Simulation summary

Crystal & Space group & Case & Functional & Remark & Result & experimental value \\
\hline
SiP$_2$O$_7$ & P6$_3$/m & $\mathrm{N_{O}}$, 2c (1/3, 2/3, 0.25), at the chemical potentials most favorable to the defect & r2SCAN with HSE06 band edges & - & E$_{form}$ at the VBM (q = 0) 2.39 eV; E$_{form}$ at the VBM (q = -1) 4.94 eV & - \\
Cs$_2$TeCl$_4$Br$_2$(100) surface & I4/mmm & 7.5 Å thick film & DFT-HSE06 & - & surface EA 3.38 eV & - \\
a-As$_{0.4}$S$_{0.6}$ & - & - & r2SCAN+rVV10 & a learned potential made the glass; this method failed its lab check; its conductivities tend to be low & AF thermal conductivity at 600 K 0.204 W/mK & - \\
PdRhLaSbAs & P4/nmm & - & DFT-r2SCAN & - & G 42.1 GPa; Young's modulus of elasticity 113 GPa; Poisson's ratio (μ) 0.34; density ρ 8.74 g cm⁻³; bulk modulus under hydrostatic loading 121 GPa; universal anisotropy index (5G_V/G$_R$ + K$_V$/K$_R$ − 6) 0.09 & - \\
AuScGe & P6$_3$mc & +0.5% [11-20] uniaxial strain & DFT-PBEsol & - & average DOS within approximately ±0.2 eV of the Fermi level 0.309 states/eV per atom; E(ε) − E(0) 0.183 meV per atom; applied uniaxial stress (σ > 0 for tension) 0.637 GPa & - \\
AlGaN$_2$ & Pmn2$_1$ & (001)-plane biaxial strain: -4.5% & PBEsol on HSE06 bands with spin–orbit coupling & - & isotropically averaged electron mobility μ$_e$ at 300 K 725.2 cm² V⁻¹ s⁻¹; average electron mobility in the strained plane at 300 K 686.1 cm² V⁻¹ s⁻¹; 300 K electron mobility, perpendicular to the plane of strain 803.5 cm² V⁻¹ s⁻¹; hole mobility at 300 K averaged over x, y and z 77.36 cm² V⁻¹ s⁻¹; mean in-plane hole mobility at 300 K (plane of strain) 96.01 cm² V⁻¹ s⁻¹; 300 K hole mobility in the direction normal to the strained plane 40.05 cm² V⁻¹ s⁻¹ & Al0.5Ga0.5N (alloy, P63mc): electron mobility = 74 cm²/(V s) (film, 4.4e+18 carriers per cm³, n-type, Si-In co-doped); Al0.5Ga0.5N (alloy, wurtzite, P63mc): hole mobility = 2.7 cm²/(V s) (film, 2.2e+17 carriers per cm³, p-type, Mg-doped, on AlN/sapphire template) \\
CoSrLiF$_6$ & P2$_1$/c & - & r2SCAN+U & - & bulk modulus B 57 GPa & - \\
SnHgCu$_2$SeS$_3$ & Cm & - & r2SCAN with spin–orbit coupling & The undoped crystal's own electrons and holes change the coefficient by 10 μV/K or more up to 10¹⁹ per cm³ at 300 K, up to 10²⁰ at 600 K and up to 10²⁰ at 900 K, and the second set's often at heavier doping and lower temperature too. Those values, of which some even have their sign reversed, hang on the gap, and on giving electrons and holes the same relaxation time. r2SCAN usually makes a gap too narrow. HSE06 gives these bands a gap of 0.62 eV & undoped electrical conductivity over relaxation time along the best-conducting direction at 300 K 0.67 ×10¹⁸ per Ω m s; undoped electrical conductivity over relaxation time along the best-conducting direction at 600 K 2.1 ×10¹⁸ per Ω m s; undoped electrical conductivity over relaxation time along the best-conducting direction at 900 K 4.1 ×10¹⁸ per Ω m s; second-largest principal value of intrinsic σ/τ at 300 K 0.49 ×10¹⁸ per Ω m s; second-largest principal value of intrinsic σ/τ at 600 K 1.7 ×10¹⁸ per Ω m s; second-largest principal value of intrinsic σ/τ at 900 K 3.5 ×10¹⁸ per Ω m s & - \\
HP3-SiS$_2$ & - & - & DFT-r2SCAN & - & stiffness coefficient c$_{11}$ 59.0 GPa; stiffness coefficient c$_{12}$ -2.4 GPa; stiffness coefficient c$_{13}$ 29.2 GPa; stiffness coefficient c$_{33}$ 55.0 GPa; stiffness coefficient c$_{44}$ 36.3 GPa; stiffness coefficient c$_{66}$ 17.4 GPa & - \\
Ru3Ge & P21/m & - & DFT-r2SCAN & - & net magnetic moment μ 0.00 μB per atom & - \\
Mn$_2$Cs$_3$Cl$_7$ & I4/mmm & - & DFT-HSE06 & - & magnitude of the largest Mn magnetic moment within atomic spheres 4.47 Bohr magnetons & - \\
hexagonal La$_2$O$_3$ & P-3m1 & $\mathrm{Si_{La}}$–$\mathrm{O_{i}}$ complex & DFT-HSE06 & the host may rearrange around Si_La–O_i(-3) & binding energy E$_b$ (energy cost of separating the pair) for $\mathrm{Si_{La}}^{-1}$ + $\mathrm{O_{i}}^{-2}$ ⇌ ($\mathrm{Si_{La}}$–$\mathrm{O_{i}}$)$^{-3}$ 0.56 eV & - \\